{"formula": "Y₃Rh₇Zn₂", "sg": "R3̄m", "xc": "DFT-r2SCAN", "E_above_hull [meV per atom]": 10, "cohesive energy [eV atom⁻¹]": 5.13, "DOS at E_F [per eV per atom]": 0.62, "γ_band [mJ/(mol K²)]": 17.5, "density ρ [g/cc]": 9.10}
{"formula": "Sc6Ni18Ge11", "sg": "Immm", "xc": "DFT-r2SCAN", "E_above_hull [meV per atom]": 0.0, "cohesive energy [eV atom⁻¹]": 4.88, "DOS at E_F [per eV per atom]": 0.45, "γ_band [mJ/(mol K²)]": 36.8, "density ρ [g/cc]": 7.67}
{"formula": "MgNi₂In", "sg": "P4/mmm", "xc": "DFT-r2SCAN", "E_above_hull [meV per atom]": 39, "cohesive energy [eV atom⁻¹]": 3.52, "DOS at E_F [per eV per atom]": 0.58, "γ_band [mJ/(mol K²)]": 5.48, "density ρ [g/cc]": 7.41}
{"formula": "Sc₈NiAu₂", "sg": "C2/m", "xc": "DFT-r2SCAN", "E_above_hull [meV per atom]": 28, "cohesive energy [eV atom⁻¹]": 4.43, "DOS at E_F [per eV per atom]": 0.46, "γ_band [mJ/(mol K²)]": 12.0, "density ρ [g/cc]": 5.84, "ΔH_f (incl. SOC) [eV atom⁻¹]": -0.478}
{"formula": "V₄Cr₂Ga", "sg": "R3̄m", "xc": "DFT-r2SCAN", "E_above_hull [meV per atom]": 127, "cohesive energy [eV atom⁻¹]": 4.11, "DOS at E_F [per eV per atom]": 1.20, "γ_band [mJ/(mol K²)]": 19.88, "density ρ [g/cc]": 6.62}
{"formula": "TiNi₁₄Ga", "sg": "P4/mmm", "xc": "DFT-r2SCAN", "E_above_hull [meV per atom]": 45, "cohesive energy [eV atom⁻¹]": 4.69, "DOS at E_F [per eV per atom]": 1.09, "γ_band [mJ/(mol K²)]": 41.1, "density ρ [g/cc]": 8.94}
{"formula": "La₆MgZn₅", "sg": "Immm", "xc": "DFT-r2SCAN", "E_above_hull [meV per atom]": 7, "cohesive energy [eV atom⁻¹]": 3.01, "DOS at E_F [per eV per atom]": 0.99, "γ_band [mJ/(mol K²)]": 28.1, "density ρ [g/cc]": 6.05}
{"formula": "Ag₄InGa", "sg": "Cmcm", "xc": "DFT-r2SCAN", "E_above_hull [meV per atom]": 41, "cohesive energy [eV atom⁻¹]": 2.78, "DOS at E_F [per eV per atom]": 0.21, "γ_band [mJ/(mol K²)]": 3.00, "density ρ [g/cc]": 9.43}